Calculated properties

With r²SCAN, we obtain for Al2CrS4 (Imma) an E_f of -1.12 eV/atom. With PET-OMAD-S (machine-learned potential), we obtain for As5P3Ta4 (P1) an E_f of -0.60 eV/atom. With r2SCAN+rVV10, we obtain for AgFrPuSe3 (Cmcm) an E_f of -1.31 eV/atom. Calculations on Ca2GaNPt (P4/mmm) with RPA@r2SCAN yield an E_f of -0.46 eV/atom.